Calculations on monoclinic Ag2ScAlO4 (space group P2/m, no. 10) with r2SCAN yield a volume of the conventional unit cell (8 atoms) of 98.84 Å³ and a volume per atom of 12.35 Å³. Calculations on triclinic C12H12Cl2N2O3 (space group P-1, no. 2) with r2SCAN+rVV10 yield a unit cell volume (Z = 2) of 626.8 Å³ and a volume per atom of 10.11 Å³. Calculations on orthorhombic ordered SnS0.5Se1.5 (space group Pmm2, no. 25) with rVV10 yield a conventional cell volume (12 atoms) of 338.2 Å³. With r2SCAN, we obtain for hexagonal HfMnAs2 (space group P-6m2, no. 187) a conventional cell volume of 151.3 Å³ and a number of formula units Z of 2. With PET-OMAD-S (machine-learned potential), we obtain for ZrNbWAl9 (space group Fmm2) a volume of the unit cell of 756.8 Å³ and a number of atoms in the cell of 48. Calculations on monoclinic NaAgBiBr5 (space group C2/c, no. 15) with r2SCAN+rVV10 yield a cell volume (Z = 4) of 999.0 Å³. With r2SCAN, we obtain for TaNbCN (space group P4/mmm) a unit cell volume (4 atoms) of 43.76 Å³. Calculations on monoclinic AuCu2Ag4In2 (space group Cm, no. 8) with LDA yield a unit cell volume (18 atoms) of 289.0 Å³. Calculations on tetragonal HfZr2GeO8 (space group I-4, no. 82) with MACE-MPA-0 (machine-learned potential) yield a unit cell volume (Z = 2) of 270.6 Å³. With PBE, we obtain for Al3NP2 (space group I-4m2) a conventional cell volume of 201.2 Å³ and a number of atoms in the cell of 12. Calculations on monoclinic CaGeP2Se6 (space group P21, no. 4) with r2SCAN yield a cell volume of 515.6 Å³, a number of formula units Z of 2 and a volume per atom of 25.78 Å³. Calculations on Cs5AgPoO2 (space group P4/mmm) with r2SCAN+rVV10 yield a unit cell volume of 347.7 Å³ and a number of atoms in the cell of 9. With PET-OMat-S (machine-learned potential), we obtain for monoclinic Ba3SrC8 (space group C2, no. 5) a conventional cell volume of 545.2 Å³ and a number of formula units Z of 2. With r2SCAN+U, we obtain for Na3CrF6 (space group P21/c) a unit-cell volume of 242.8 Å³ and a number of atoms in the cell of 20. With PBE, we obtain for NiGa2O4 (space group R3m) a cell volume V (hexagonal axes) of 445.5 Å³, a number of formula units Z of 6 and a volume per atom of 10.61 Å³. Calculations on Mo4Se7S (space group R3m) with GFN1-xTB (tight binding) (remark: doubtful: it relaxed to a cell whose proportions differ from the given one's by over 8%) yield a volume of the unit cell (hexagonal axes) of 713.2 Å³ and a number of atoms in the cell of 36. Calculations on tetragonal Ag32Zr7TiSe32 (space group I-42m, no. 121) with HSEsol yield a volume of the conventional unit cell of 3619 Å³ and a number of formula units Z of 2. With PBE+D3(BJ), we obtain for trigonal Nb2S3Se (space group P3m1, no. 156) a cell volume of 116.0 Å³ and a number of formula units Z of 1. With revTPSS, we obtain for β-beryllium iodide (remark: it relaxed far from the starting structure) a unit cell volume (Z = 32) of 3713 Å³. Calculations on orthorhombic strontium pyrotantalate (space group Cmcm, no. 63) with r2SCAN yield a unit cell volume (Z = 4) of 619.8 Å³. Calculations on monoclinic Cs3RbSn4Bi4 (space group Cm, no. 8) with PET-OMat-S+D3(BJ) (machine-learned potential) yield a unit cell volume (24 atoms) of 1019 Å³ and a volume per atom of 42.46 Å³. Calculations on orthorhombic CsNdZnTe3 (space group Cmcm, no. 63) with HSE06 yield a volume of the conventional unit cell of 933.8 Å³, a number of atoms in the cell of 24 and a volume per atom of 38.91 Å³. Calculations on monoclinic silver tantalate (space group C2/c, no. 15) with PBE yield a cell volume V of 690.3 Å³, a number of formula units Z of 8 and a volume per atom of 17.26 Å³. Calculations on TiMnPb (space group P63/mmc) with MACE-MPA-0 (machine-learned potential) yield a cell volume V (Z = 2) of 110.4 Å³.